First-principles data

formula, symmetry, method, volume per atom [Å³ per atom]
orthorhombic ordered Hg0.2Zn0.8Te, "Imm2, no. 44", r2SCAN+rVV10, 29.3